When 6H-perovskite Ba3NdRu2O9 (No. 194) is calculated with r2SCAN (remark: 4f levels left out), the calculated minimum direct band gap is 0.60 eV.
When TlAuCl4 (C2/c) is calculated with r2SCAN+rVV10, the modulus of elasticity in shear is 6.1 GPa, the Young's modulus is 16.6 GPa, the Poisson ratio (ν) is 0.35, the ρ_calc is 5.56 g/cm^3, the K is 19.0 GPa and the universal anisotropy is 1.5.
We ran r2SCAN on La3Mn4Sn4 (No. 71) and found that its avg. Bader charge (La) is 1.38 e, its avg. Bader charge (Mn) is 0.24 e and its avg. Bader charge (Sn) is -1.28 e.
We ran r2SCAN on Mg2InPN4 (No. 31) and found that its elastic constant C44 is 78.2 GPa, its elastic constant C55 is 81.4 GPa and its elastic constant C66 is 74.3 GPa.